| Crystal | Space group | Theory | Result |
|---|---|---|---|
| Cs2Cd3Pb | Pmma | HSE | calculated band-gap energy 0.00 eV |
| BaCl2 | P-62m | r²SCAN | high-frequency dielectric constant ε_∞ (r2SCAN) 3.08 |
| cubic Hf3SiN4 | Pm-3m, cubic | PET-OMat-S (machine-learned potential) | E_form -1.21 eV per atom |
| hexagonal ThIrP | P-6m2, hexagonal | r2SCAN, for the best-conducting or the mean polarisation | lowest plasmon energy (best-conducting or mean polarization) 15.89 eV |